First-principles data

Q: What does r2SCAN give for V3Ge on AlN(10-10)?
A: The specific interface energy γi is 1.84 J m⁻².

Q: What does r2SCAN give for ZnTe(001) covered by YSb?
A: The specific interface energy γi is -0.46 J m⁻².

Q: What does r2SCAN give for SiGe(110) covered by HfRh?
A: The specific interface energy γi is 0.19 J m⁻².

Task: estimate the r2SCAN result for ZnSe(110) covered by SrSi.
Answer: specific interface energy γi -1.27 J m⁻²

Q: What does r2SCAN give for Si(111) covered by ScSi, with interfacial Zr?
A: The specific interface energy γi is 0.45 J m⁻².

Q: What does r2SCAN give for H-terminated diamond(110) covered by Zr2Si?
A: The specific interface energy γi is 1.24 J m⁻².

Q: What does r2SCAN give for SiGe(110) covered by Sc2Pt?
A: The specific interface energy γi is 0.00 J m⁻².

Task: estimate the r2SCAN result for Si(110) covered by Ni3B.
Answer: specific interface energy γi -0.04 J m⁻²

Task: estimate the r2SCAN result for 6H-SiC(000-1) covered by VNi2Ga.
Answer: specific interface energy γi 1.53 J m⁻²

Task: estimate the r2SCAN result for Ge(110) covered by VB.
Answer: specific interface energy γi 1.80 J m⁻²

Task: estimate the r2SCAN result for ZnO(000-1) covered by Sc5Sn3.
Answer: specific interface energy γi -5.07 J m⁻²

Q: What does r2SCAN give for 4H-SiC(0001) covered by Ir2P?
A: The specific interface energy γi is 1.09 J m⁻².

Q: What does r2SCAN give for GdB2 on BP(001)?
A: The specific interface energy γi is 0.96 J m⁻².

Task: estimate the r2SCAN result for NbIr on β-Ga2O3(-201).
Answer: specific interface energy γi 0.87 J m⁻²

Q: What does r2SCAN give for Si(001) covered by Zr2Si?
A: The specific interface energy γi is 0.677 J m⁻².

Task: estimate the r2SCAN result for GaP(001) covered by TaIr3.
Answer: specific interface energy γi 0.52 J m⁻²

Q: What does r2SCAN give for GaN(10-10) covered by NbIr3?
A: The specific interface energy γi is 2.47 J m⁻².

Q: What does r2SCAN give for diamond(111) covered by Ti3Au?
A: The specific interface energy γi is 2.52 J m⁻².

Task: estimate the r2SCAN result for N-terminated diamond(111) covered by ZrCr2.
Answer: specific interface energy γi 0.93 J m⁻²

Q: What does r2SCAN give for VNi2 on β-Ga2O3(001)?
A: The specific interface energy γi is 1.47 J m⁻².

Task: estimate the r2SCAN result for β-Ga2O3(010) covered by TiRe.
Answer: specific interface energy γi -1.91 J m⁻²

Q: What does r2SCAN give for Ca2In on 6H-SiC(000-1)?
A: The specific interface energy γi is 1.35 J m⁻².

Task: estimate the r2SCAN result for In2AsP(110) covered by TaSi2.
Answer: specific interface energy γi 1.49 J m⁻²

Task: estimate the r2SCAN result for YSi on GaP(001).
Answer: specific interface energy γi -0.346 J m⁻²